Calculated properties

Within r2SCAN, 189Os Mössbauer spectroscopy of Os2AcTl3O9 (space group P-3m1) is found to have an isomer shift against a source of ¹⁸⁹Ir (Os) of -0.68 mm/s.
Within r2SCAN, 189Os Mössbauer spectroscopy of OsCu2K2O6 (space group R-3m) is found to have an isomer shift against a source of ¹⁸⁹Ir (Os) of -1.83 mm/s.